amorphous Nb60Ti19Hf13Zr8 oxide was studied in r2SCAN+rVV10 (remark: a learned potential made the glass), where its material density equals 5.05 g/cm3.
Conduction-band electrons in Cd$_3$HgO$_4$ in Pmn2$_1$, orthorhombic was studied in r2SCAN + SOC (remark: The undoped crystal's own electrons and holes change the coefficient by 10 μV/K or more up to 10¹⁹ per cm³ at 300 K, up to 10¹⁹ at 600 K and up to 10¹⁹ at 900 K, and the second set's often at heavier doping and lower temperature too. Those values hang on the gap, and on giving electrons and holes the same relaxation time. r2SCAN usually makes a gap too narrow. HSE06 gives these bands a gap of 0.56 eV), where its absolute Seebeck coefficient S(T = 300 K) at doping level N = 1e+18 cm⁻³ equals -87 μV/K, its absolute Seebeck coefficient S(T = 300 K) at doping level N = 1e+19 cm⁻³ equals -89 μV/K and its absolute Seebeck coefficient S(T = 300 K) at doping level N = 1e+20 cm⁻³ equals -30 μV/K.
Hf$_2$ZrSSe$_5$ in P3m1, trigonal (-0.5% strain applied along the [11$\bar{2}$0] axis) was studied in r2SCAN+rVV10, where its lowest zone-centre optic mode frequency (negative when imaginary) equals 18.01 1/cm.
In$_3$RhMg$_4$ in P4/mmm, tetragonal was studied in r2SCAN, where its worst-axis resistivity scaling figure of merit ρ$_0$ × λ equals 11.4 ×10⁻¹⁶ Ω m².
Within r2SCAN + SOC, silver yttrium double molybdate in C2/m, monoclinic is found to have a valence-band spin splitting Δ$_v$ of 0.00 meV, a linear spin-splitting coefficient for holes of 0.00 eV Å, a conduction band spin-splitting energy of 0.00 meV and a CB spin-splitting coefficient α of 0.00 eV Å.
the Fe$_6$Ta$_7$(10$\bar{1}$1) surface in R$\bar{3}$m, rhombohedral (Ta-terminated, with 2 Fe beneath and, on the other side, Ta-terminated, with Fe beneath) was studied in r2SCAN, where its averaged surface energy E$_{surf}$ equals 2.91 J m-2 and its average of the principal surface stresses (mean of both faces, tension positive) equals 2.6 N/m.
Within r2SCAN + SOC, SnY$_2$Te$_4$ in C2/m, monoclinic is found to have a valence-band spin splitting Δ$_v$ of 0.00 meV, a linear spin-splitting coefficient for holes of 0.00 eV Å, a conduction band spin-splitting energy of 0.00 meV and a CB spin-splitting coefficient α of 0.00 eV Å.
Within r2SCAN, NaIO3 in Pnma is found to have a dE_g/dP of -24.3 meV/GPa, a calculated band gap volume deformation potential of 0.81 eV, a calculated direct-gap volume deformation potential a$_V$ of 0.91 eV and a bulk modulus (K) of 33.3 GPa.
K2GaPuBr6 in P21/c was studied in r2SCAN+U, where its mean atoms-in-molecules (AIM) basin volume for K equals 23.1 Å³, its mean atoms-in-molecules (AIM) basin volume for Ga equals 24.3 Å³, its mean atoms-in-molecules (AIM) basin volume for Pu equals 21.5 Å³ and its mean atoms-in-molecules (AIM) basin volume for Br equals 43.4 Å³.
Sr$_2$PdCmO$_6$ in P2$_1$/c, monoclinic was studied in r2SCAN, where its total magnetic moment equals 6 μB per formula unit, its saturation magnetization equals 0.50 T and its spin polarization ratio at the Fermi level equals 100 %.
Within r2SCAN, FeNi$_3$ in P6$_3$/mmc, hexagonal is found to have a net magnetic moment μ of 1.31 μ_B/atom. In experiments on FeNi3 (Cu3Au type, Pm-3m), the saturation moment per atom is 1.2 μB (0 K, ordered state).
the TiSi$_2$(111) (C49 structure)/CuZn(110) interface was studied in r2SCAN+rVV10, where its interface separation energy equals 2.17 J m-2, its work of adhesion (capped at twice the metal surface energy) equals 2.17 J m-2, its contact angle θ equals 70 deg and its interfacial separation equals 1.83 Å.
Within r2SCAN, Bi3W on amorphous Al2O3 (remark: a learned potential made the glass) is found to have a work function of the metal surface exposed by separating the interface of 4.016 eV and a work per unit area to separate the interface without relaxation of 0.186 J m-2.
the Ag$_3$PdSc$_4$(110) surface in P4/mmm, tetragonal (9.4-Å-thick slab) was studied in HSE06 (remark: doubtful: the k-mesh, or the interpolation on it, may be too coarse), where its mean density of states in a window of roughly ±0.2 eV centred on E$_F$ equals 0.622 states/eV per atom.
Ga$_2$MgSr$_2$As$_4$ in C2/m, monoclinic was studied in PBEsol, where its mean density of states in a window of roughly ±0.2 eV centred on E$_F$ equals 0.192 states/eV per atom.
Er2CoGe2 in C2/m was studied in r2SCAN, where its principal EFG component V$_{zz}$ at the Co site equals 3.57 ×10²¹ V/m², its quadrupole asymmetry parameter for cobalt equals 0.70, its absolute value of eQV_zz/h at the cobalt nucleus equals 36.3 MHz and its frequency of the uppermost Co NQR line equals 7.37 MHz.
Within r2SCAN, In5Sb in Cmmm is found to have an occupation n_5p per Sb atom of 3.3 and a barycentre of the filled part of the Sb 5p band referenced to the Fermi energy of -2.91 eV.
Within r2SCAN, Al$_4$Pt$_3$PdSr$_2$ in P$\bar{4}$m2, tetragonal is found to have a worst-axis resistivity scaling figure of merit ρ$_0$ × λ of 31.8 ×10⁻¹⁶ Ω m².
Holes in ZnAlON in Pmc21 was studied in HSE06 + SOC, where its maximum S²σ/τ at 300 K equals 17 ×10¹⁰ W/(m K² s), its maximum S²σ/τ at 600 K equals 38 ×10¹⁰ W/(m K² s) and its maximum S²σ/τ at 900 K equals 65 ×10¹⁰ W/(m K² s).
Within HSE06, gallium orthovanadate in I$\bar{4}$, tetragonal is found to have a formation enthalpy of -2.27 eV/atom.
Within r2SCAN and r2SCAN+rVV10, Al2BiSb in I-42d is found to have an ε$_∞$ of 12.0, an ε$_{ion}$ of 1.37, a refractive index (RI) of 3.47, a refractive index anisotropy (Δn) of 0.001, a normal-incidence reflectance below the band gap of 0.305 and an electronic polarizability α$_e$ of 22.9 Å³ per formula unit.
the BePt$_5$Rh$_2$TiSi(118) surface in I4mm, tetragonal was studied in r2SCAN, where its E$_{surf}$ equals 2.16 J m-2.
Within r2SCAN+U+rVV10, MnHg$_2$Cl$_6$ in C2/m, monoclinic is found to have an AFM ordering temperature (T$_N$) of 4.2 K, a magnetic transition temperature (MFA) of 10 K, a Weiss temperature of 7.6 K, a magnon band width of 2.2 meV, a maximum spin wave speed c$_{max}$ of 0.17 km s⁻¹ and a minimum spin-wave velocity of 0.10 km s⁻¹.
Fe$_8$Mn$_3$ZnO$_{16}$ in R3m, rhombohedral was studied in r2SCAN+U, where its dE_g/dP equals -20.2 meV/GPa, its calculated band gap volume deformation potential equals 3.55 eV, its d ln μ/d ln V of the magnetic moment μ equals 0.14 and its bulk modulus (K) equals 175 GPa.